Cu(100) surface (Fm-3m, no. 225) by r²SCAN → E_surf 1.76 J/m2; vs measured: surface energy 1.7 J/m² (single crystal, (100) face, 300 K)
Ag1 Te1 (P21/c, no. 14) by r2SCAN+rVV10 → theoretical density 7.47 g/cm^3, energy above the convex hull of competing phases 42 meV atom⁻¹, cohesive energy 2.86 eV/atom; vs measured: Ag1 Te1 (empressite, Pnma): density 7.61 g/cm³